Calculated properties

Task: estimate the r²SCAN result for Hf5NbZn4 (P4/mmm).
Answer: avg. Im ε_inter for λ from 800 to 2500 nm 32

Q: What does r²SCAN give for YScGeSe (R3m)?
A: The avg. Im ε_inter for λ from 800 to 2500 nm is 14.